Calculated properties

## MgCuP (space group Pnma, no. 62)
r2SCAN+SOC results
remark: The undoped crystal's own electrons and holes change the coefficient by 10 μV/K or more up to 10¹⁸ per cm³ at 300 K, up to 10¹⁹ at 600 K and up to 10²⁰ at 900 K, and the second set's often at heavier doping and lower temperature too. Those values, of which some even have their sign reversed, hang on the gap, and on giving electrons and holes the same relaxation time. r2SCAN usually makes a gap too narrow. HSE06 gives these bands a gap of 0.50 eV
Seebeck tensor component S_aa at 300 K without doping: -428 uV/K
Seebeck tensor component S_aa at 600 K without doping: -262 uV/K
Seebeck tensor component S_aa at 900 K without doping: -194 uV/K
Seebeck coefficient S_b of the undoped material at 300 K: 297 uV/K
Seebeck coefficient S_b of the undoped material at 600 K: 182 uV/K
Seebeck coefficient S_b of the undoped material at 900 K: 135 uV/K

## marcasite-type RuP2 (space group Pnnm, no. 58)
r2SCAN+SOC results
remark: The undoped crystal's own electrons and holes change the coefficient by 10 μV/K or more up to 10¹⁸ per cm³ at 600 K and up to 10¹⁹ at 900 K, and the second set's often at heavier doping and lower temperature too. Those values hang on the gap, and on giving electrons and holes the same relaxation time. r2SCAN usually makes a gap too narrow. HSE06 gives these bands a gap of 1.05 eV
Seebeck tensor component S_aa at 300 K without doping: 80 uV/K
Seebeck tensor component S_aa at 600 K without doping: 7 uV/K
Seebeck tensor component S_aa at 900 K without doping: -61 uV/K
Seebeck coefficient S_b of the undoped material at 300 K: 833 uV/K
Seebeck coefficient S_b of the undoped material at 600 K: 466 uV/K
Seebeck coefficient S_b of the undoped material at 900 K: 328 uV/K

## ordered Hg0.5Cd0.5S (space group P3m1, no. 156)
r2SCAN+SOC results
remark: The undoped crystal's own electrons and holes change the coefficient by 10 μV/K or more up to 10¹⁸ per cm³ at 600 K and up to 10¹⁹ at 900 K, and the second set's often at heavier doping and lower temperature too. Those values, of which some even have their sign reversed, hang on the gap, and on giving electrons and holes the same relaxation time. r2SCAN usually makes a gap too narrow. HSE06 gives these bands a gap of 1.17 eV
Seebeck coefficient at zero doping and T = 600 K: -398 uV/K
Seebeck coefficient at zero doping and T = 900 K: -258 uV/K

## Ag2Te2O7 (space group Imma, no. 74)
r2SCAN+SOC results
remark: The undoped crystal's own electrons and holes change the coefficient by 10 μV/K or more up to 10²¹ per cm³ at 300 K, up to 10²¹ at 600 K and up to 10²¹ at 900 K, and the second set's often at heavier doping and lower temperature too. Those values, of which some even have their sign reversed, hang on the overlap, and on giving electrons and holes the same relaxation time. r2SCAN can close a real gap. HSE06 gives these bands a gap of 0.65 eV; The holes are so heavy that they may hop rather than move in bands, which the calculation assumes
undoped c-axis Seebeck coefficient at 300 K: -56 uV/K
undoped c-axis Seebeck coefficient at 600 K: -79 uV/K
undoped c-axis Seebeck coefficient at 900 K: -84 uV/K

## marcasite-type RuTe2 (space group Pnnm)
r2SCAN+SOC results
remark: The undoped crystal's own electrons and holes change the coefficient by 10 μV/K or more up to 10¹⁸ per cm³ at 600 K and up to 10¹⁹ at 900 K, and the second set's often at heavier doping and lower temperature too. Those values hang on the gap, and on giving electrons and holes the same relaxation time. r2SCAN usually makes a gap too narrow. HSE06 gives these bands a gap of 0.97 eV
undoped c-axis Seebeck coefficient at 300 K: 387 uV/K
undoped c-axis Seebeck coefficient at 600 K: 171 uV/K
undoped c-axis Seebeck coefficient at 900 K: 78 uV/K

## SnIrS (space group P21/c, no. 14)
HSE06+SOC results
Seebeck coefficient at zero doping and T = 600 K: 134 uV/K
Seebeck coefficient at zero doping and T = 900 K: 102 uV/K

## AgHgSbSe2 (space group P21/m, no. 11)
HSE06+SOC results
Seebeck coefficient along the maximum-conductivity direction at zero doping and T = 600 K: -368 uV/K
Seebeck coefficient along the maximum-conductivity direction at zero doping and T = 900 K: -299 uV/K
Seebeck coeff. (intrinsic, 2nd most conductive direction, 600 K): 248 uV/K
Seebeck coeff. (intrinsic, 2nd most conductive direction, 900 K): 201 uV/K

## Ag2HgSnTe2S2 (space group C2, no. 5)
r2SCAN+SOC results
remark: The undoped crystal's own electrons and holes change the coefficient by 10 μV/K or more up to 10¹⁸ per cm³ at 300 K, up to 10¹⁹ at 600 K and up to 10²⁰ at 900 K, and the second set's often at heavier doping and lower temperature too. Those values, of which some even have their sign reversed, hang on the gap, and on giving electrons and holes the same relaxation time. r2SCAN usually makes a gap too narrow. HSE06 gives these bands a gap of 0.58 eV
thermoelectric power of the undoped crystal along its least conducting principal axis at 300 K: -237 uV/K
thermoelectric power of the undoped crystal along its least conducting principal axis at 600 K: -130 uV/K
thermoelectric power of the undoped crystal along its least conducting principal axis at 900 K: -106 uV/K

## HoIrSi3 (space group I4mm, no. 107)
HSE06 results
Seebeck coefficient at zero doping and T = 300 K: 2 uV/K
Seebeck coefficient at zero doping and T = 600 K: 3 uV/K
Seebeck coefficient at zero doping and T = 900 K: 4 uV/K

## beta-Ag2Se
r2SCAN+SOC results
remark: The undoped crystal's own electrons and holes change the coefficient by 10 μV/K or more up to 10²⁰ per cm³ at 300 K, up to 10²⁰ at 600 K and up to 10²¹ at 900 K, and the second set's often at heavier doping and lower temperature too. Those values, of which some even have their sign reversed, hang on the overlap, and on giving electrons and holes the same relaxation time. r2SCAN can close a real gap. HSE06 gives these bands no gap
Seebeck coefficient at zero doping and T = 300 K: -28 uV/K
Seebeck coefficient at zero doping and T = 600 K: -35 uV/K
Seebeck coefficient at zero doping and T = 900 K: -37 uV/K

## MoCoB (space group Pnma)
r2SCAN+SOC results
remark: The undoped crystal's own electrons and holes change the coefficient by 10 μV/K or more up to 10²¹ per cm³ at 300 K, up to 10²¹ at 600 K and up to 10²¹ at 900 K, and the second set's often at heavier doping and lower temperature too. Those values hang on the overlap, and on giving electrons and holes the same relaxation time. r2SCAN can close a real gap. HSE06 gives these bands no gap
Seebeck coefficient at zero doping and T = 300 K: 7 uV/K
Seebeck coefficient at zero doping and T = 600 K: 7 uV/K
Seebeck coefficient at zero doping and T = 900 K: 4 uV/K

## Ge3TeSe2 (space group P3m1)
r2SCAN+SOC results
remark: The undoped crystal's own electrons and holes change the coefficient by 10 μV/K or more up to 10¹⁸ per cm³ at 600 K and up to 10¹⁹ at 900 K, and the second set's often at heavier doping and lower temperature too. Those values, of which some even have their sign reversed, hang on the gap, and on giving electrons and holes the same relaxation time. r2SCAN usually makes a gap too narrow. HSE06 gives these bands a gap of 0.55 eV
Seebeck tensor component S_aa at 300 K without doping: 204 uV/K
Seebeck tensor component S_aa at 600 K without doping: 62 uV/K
undoped c-axis Seebeck coefficient at 600 K: -401 uV/K
undoped c-axis Seebeck coefficient at 900 K: -251 uV/K

## Rb5InPb8 (space group R-3m, no. 166)
HSE06+SOC results
Seebeck tensor component S_aa at 300 K without doping: -219 uV/K
Seebeck tensor component S_aa at 600 K without doping: -73 uV/K
undoped c-axis Seebeck coefficient at 300 K: -427 uV/K
undoped c-axis Seebeck coefficient at 600 K: -190 uV/K

## Ca3Al2Ge2 (space group Immm, no. 71)
HSE06+SOC results
Seebeck tensor component S_aa at 300 K without doping: -5 uV/K
Seebeck tensor component S_aa at 600 K without doping: -11 uV/K
Seebeck tensor component S_aa at 900 K without doping: -16 uV/K
Seebeck coefficient S_b of the undoped material at 900 K: 12 uV/K

## W3Te2Se4 (space group P-6m2, no. 187)
HSE06+SOC results
Seebeck tensor component S_aa at 600 K without doping: -278 uV/K
Seebeck tensor component S_aa at 900 K without doping: -259 uV/K

## CaBi2O6 (space group P42/mnm, no. 136)
r2SCAN+SOC results
remark: The undoped crystal's own electrons and holes change the coefficient by 10 μV/K or more up to 10¹⁹ per cm³ at 300 K, up to 10²⁰ at 600 K and up to 10²¹ at 900 K, and the second set's often at heavier doping and lower temperature too. Those values, of which some even have their sign reversed, hang on the gap, and on giving electrons and holes the same relaxation time. r2SCAN usually makes a gap too narrow. HSE06 gives these bands a gap of 0.99 eV
Seebeck tensor component S_aa at 300 K without doping: -194 uV/K
Seebeck tensor component S_aa at 600 K without doping: -133 uV/K
Seebeck tensor component S_aa at 900 K without doping: -120 uV/K
undoped c-axis Seebeck coefficient at 300 K: -201 uV/K
undoped c-axis Seebeck coefficient at 600 K: -138 uV/K
undoped c-axis Seebeck coefficient at 900 K: -124 uV/K

## BiMgO3 (space group P21/c, no. 14)
r2SCAN+SOC results
Seebeck coefficient at zero doping and T = 900 K: -380 uV/K

## AgMg2GaTe4 (space group I-42m)
r2SCAN+SOC results
Seebeck coefficient at zero doping and T = 900 K: -378 uV/K

## ordered Mg0.5Cd0.5SnP2 (space group I-4, no. 82)
HSE06+SOC results
Seebeck tensor component S_aa at 900 K without doping: -557 uV/K
undoped c-axis Seebeck coefficient at 900 K: -489 uV/K

## Cu2CdSnTe3Se (space group Cm)
r2SCAN+SOC results
remark: The undoped crystal's own electrons and holes change the coefficient by 10 μV/K or more up to 10¹⁹ per cm³ at 300 K, up to 10²⁰ at 600 K and up to 10²⁰ at 900 K, and the second set's often at heavier doping and lower temperature too. Those values, of which some even have their sign reversed, hang on the gap, and on giving electrons and holes the same relaxation time. r2SCAN usually makes a gap too narrow. HSE06 gives these bands a gap of 0.51 eV
Seebeck coefficient along the maximum-conductivity direction at zero doping and T = 300 K: -40 uV/K
Seebeck coefficient along the maximum-conductivity direction at zero doping and T = 600 K: -48 uV/K
Seebeck coefficient along the maximum-conductivity direction at zero doping and T = 900 K: -42 uV/K
Seebeck coeff. (intrinsic, 2nd most conductive direction, 300 K): -39 uV/K
Seebeck coeff. (intrinsic, 2nd most conductive direction, 600 K): -35 uV/K
Seebeck coeff. (intrinsic, 2nd most conductive direction, 900 K): -22 uV/K

## CdInPS (space group R3m, no. 160)
HSE06+SOC results
Seebeck tensor component S_aa at 900 K without doping: -428 uV/K
undoped c-axis Seebeck coefficient at 900 K: -826 uV/K

## BaNiN3 (space group C2/m, no. 12)
r2SCAN+SOC results
remark: The undoped crystal's own electrons and holes change the coefficient by 10 μV/K or more up to 10¹⁹ per cm³ at 600 K and up to 10²⁰ at 900 K, and the second set's often at heavier doping and lower temperature too. Those values, of which some even have their sign reversed, hang on the gap, and on giving electrons and holes the same relaxation time. r2SCAN usually makes a gap too narrow. HSE06 gives these bands a gap of 1.66 eV; The holes are so heavy that they may hop rather than move in bands, which the calculation assumes
thermoelectric power of the undoped crystal along its least conducting principal axis at 300 K: -771 uV/K
thermoelectric power of the undoped crystal along its least conducting principal axis at 600 K: -369 uV/K
thermoelectric power of the undoped crystal along its least conducting principal axis at 900 K: -139 uV/K

## CsCl-type RuSi (space group Pm-3m)
HSE06+SOC results
Seebeck coefficient at zero doping and T = 300 K: -9 uV/K
Seebeck coefficient at zero doping and T = 600 K: -14 uV/K
Seebeck coefficient at zero doping and T = 900 K: -14 uV/K

## stannite Cu2CdSnS4
r2SCAN+SOC results
remark: The undoped crystal's own electrons and holes change the coefficient by 10 μV/K or more up to 10¹⁸ per cm³ at 300 K, up to 10¹⁹ at 600 K and up to 10²⁰ at 900 K, and the second set's often at heavier doping and lower temperature too. Those values, of which some even have their sign reversed, hang on the gap, and on giving electrons and holes the same relaxation time. r2SCAN usually makes a gap too narrow. HSE06 gives these bands a gap of 1.07 eV
Seebeck coefficient at zero doping and T = 300 K: -361 uV/K
Seebeck coefficient at zero doping and T = 600 K: -162 uV/K
Seebeck coefficient at zero doping and T = 900 K: -105 uV/K